DFT results

We ran r²SCAN+rVV10 on Ba6Ti4O13(O2) (P4/nmm) and found that its conventional cell volume is 706.0 Å³ and its number of atoms in the cell is 50. We ran PET-OMAD-S (machine-learned potential) on TiTa2C2 (titanium tantalum carbide) (Immm) and found that its volume of the conventional unit cell is 124.4 Å³ and its number of formula units Z is 2. When Zr4HfAlN6 (zirconium hafnium aluminum nitride) (C2/m) is calculated with DFT (PBEsol), the volume of the unit cell (Z = 2) is 301.2 Å³ and the volume per atom is 12.55 Å³. When SrCuZn2Ge (I4mm) is calculated with r2SCAN meta-GGA, the unit-cell volume is 191.1 Å³ and the number of formula units Z is 2. We ran r2SCAN meta-GGA on InGaNSb (Pmn21) and found that its volume of the unit cell (8 atoms) is 156.4 Å³. When Pt2S4Se4TiZr (C2/m) is calculated with BEEF-vdW, the volume of the conventional unit cell is 559.7 Å³ and the number of formula units Z is 2. We ran MACE-MPA-0 (machine-learned potential) on Ti3Co2Si3 (Cmcm) and found that its unit cell volume (Z = 4) is 435.2 Å³ and its volume per atom is 13.60 Å³. We ran MACE-MPA-0+D3(BJ) (machine-learned potential) on CsLiSnCl6 (cesium lithium tin chloride) (P312) and found that its unit cell volume (9 atoms) is 287.0 Å³. We ran r2SCAN meta-GGA on Rb2Sn2O3 (rubidium tin oxide) (R-3m) and found that its conventional cell volume (hexagonal axes) is 489.3 Å³, its number of formula units Z is 3 and its volume per atom is 23.30 Å³. We ran SevenNet-l3i5 (machine-learned potential) on Ta2Se5 (tantalum selenide) (Cmmm) and found that its volume of the unit cell is 403.1 Å³ and its number of formula units Z is 2. We ran r2SCAN meta-GGA on Ba4InO8Sb (Cmmm) and found that its conventional cell volume is 464.5 Å³, its number of formula units Z is 2 and its volume per atom is 16.59 Å³. When WSnS4 (Imma) is calculated with PET-OMAD-S (machine-learned potential), the volume of the unit cell is 531.8 Å³ and the number of atoms in the cell is 24. We ran rev-vdW-DF2 on RbMgCl3 (rubidium magnesium chloride) (Pm-3m) and found that its unit cell volume is 127.6 Å³ and its number of atoms in the cell is 5. When TaMoCo5Cu (P4/mmm) is calculated with r2SCAN meta-GGA, the unit-cell volume is 93.40 Å³, the number of atoms in the cell is 8 and the volume per atom is 11.67 Å³. We ran OFR2 on AlB2-type B2W and found that its unit cell volume is 26.29 Å³ and its number of atoms in the cell is 3. We ran rigid-ion Morse (force field) on Ba4Zr3TiO12 (barium zirconium titanium oxide) (P4/mmm) and found that its conventional cell volume is 286.4 Å³ and its number of formula units Z is 1. When LaNi (Cmcm) is calculated with r2SCAN meta-GGA, the unit-cell volume is 181.8 Å³ and the number of atoms in the cell is 8. When Pd7Cu2 (C2/m) is calculated with r²SCAN+SOC, the unit cell volume (Z = 2) is 255.8 Å³. We ran PET-OMat-S (machine-learned potential) on intermetallic CoAgSn2 (Pmn2_1) and found that its cell volume V (Z = 2) is 161.1 Å³. We ran rVV10 on Sn2SeSTe2 (Pm) and found that its cell volume (6 atoms) is 186.8 Å³. When Mn4W3O13 (manganese tungsten oxide) (P-43m) is calculated with DFT (PBE), the cell volume V (20 atoms) is 629.2 Å³. When intermetallic InBi (Fm-3m) is calculated with DFT-LDA, the conventional cell volume (8 atoms) is 233.1 Å³ and the volume per atom is 29.14 Å³. When BaSr3Te4 (P4/mmm) is calculated with DFT (PBEsol), the unit cell volume is 301.7 Å³ and the number of formula units Z is 1. We ran r²SCAN+D3(BJ) on SeO2 (Cc) and found that its volume of the conventional unit cell (Z = 8) is 373.7 Å³ and its volume per atom is 15.57 Å³.